First-principles data

Within r2SCAN+U, MoLa₃O₇ [Cmcm] is found to have a volume of 15 Å3/atom. Within GGA-PBEsol, Al₂InScCu₄S₄Se₄ [C2] is found to have a volume of 21 Å3/atom. Pt₃PdHf₂ [P4mm] was studied in r2SCAN+D3(BJ)+SOC, where its volume equals 17 Å3/atom. Zn₃IrNi₂La₃ [P6̄] was studied in r²SCAN, where its volume equals 20 Å3/atom. Within PET-OMat-S (machine-learned potential), MnTiWReTa₄ [Pmm2] is found to have a volume of 16 Å3/atom. Ni12Al3Si [P4/mmm] was studied in r²SCAN, where its volume equals 11 Å3/atom. Within GGA-PBEsol, HgPb₃Te₄ [C2/c] (P1 chemical order, 42% hetero-pairs) is found to have a volume of 32 Å3/atom. Within MACE-MPA-0 (machine-learned potential), Co₃RuNb₂ [R3̄m] is found to have a volume of 13 Å3/atom.